First-principles data

GGA-PBE gives Fe2Mo (space group P63/mmc) (remark: doubtful) a unit cell volume (12 atoms) of 146.4 Å³. r²SCAN predicts that Na2GeO3 (sodium metagermanate) (space group P31) has a unit cell volume of 250.2 Å³ and a number of atoms in the cell of 18. GGA-PBEsol predicts that Fe2SbTe (space group P-6m2) has a unit cell volume of 67.31 Å³ and a number of atoms in the cell of 4. r²SCAN predicts that Sr6PtAg2N (space group P21/c) has a unit cell volume (20 atoms) of 633.8 Å³. r²SCAN gives Ti10Nb2Mo4N15 (space group I4/mmm) a unit cell volume (62 atoms) of 617.5 Å³. r²SCAN predicts that Li2Te (dilithium telluride) (space group Pn-3m) has a unit cell volume of 217.3 Å³ and a number of atoms in the cell of 6. GGA-PBEsol gives Pb4S3Se (space group Cmmm) a unit cell volume of 421.8 Å³ and a number of atoms in the cell of 16. DFT-LDA gives Ti2Ir2SiGe (space group P-6m2) a unit cell volume of 84.74 Å³ and a number of formula units Z of 1. HISS predicts that Mo6Pt7 (space group R-3m) has a unit cell volume (hexagonal axes) of 601.4 Å³, a number of atoms in the cell of 39 and a volume per atom of 15.42 Å³. r2SCAN+U+rVV10 gives MnFe3In4O12 (space group Pmmn) a unit cell volume (40 atoms) of 467.6 Å³. r²SCAN gives YNi4Ga2Al (space group R-3m) a unit cell volume (hexagonal axes, Z = 3) of 340.9 Å³. r2SCANh gives La3BiO6 (space group R-3) a unit cell volume (hexagonal axes, 60 atoms) of 1082 Å³. r²SCAN predicts that PtPd3Si3Ge (space group Cc) has a unit cell volume (32 atoms) of 486.7 Å³. r²SCAN predicts that GaIn2B2As5 (space group Cm) has a unit cell volume of 414.2 Å³ and a number of formula units Z of 2. HSE predicts that BiGa2AlN4 (space group Fmm2) has a unit cell volume (32 atoms) of 416.5 Å³. r2SCAN+U gives SrBiCoSbO6 (space group Pc) a unit cell volume of 516.8 Å³ and a number of formula units Z of 4.